First-principles data

Crystal  Space group  Theory  Result
Co2PtSi4W2  #156  HSE03+SOC  volume of the unit cell (Z = 1) 129.8 Å³; volume per atom 14.42 Å³
AsCo3P  #160  r²SCAN+rVV10  volume of the conventional unit cell (hexagonal axes) 2693 Å³; number of formula units Z 45
GeMnTi6  #115  r²SCAN  unit-cell volume 1295 Å³; number of atoms in the cell 80
MnS2  #166  rVV10  unit-cell volume (hexagonal axes) 179.0 Å³; number of formula units Z 3; volume per atom 19.89 Å³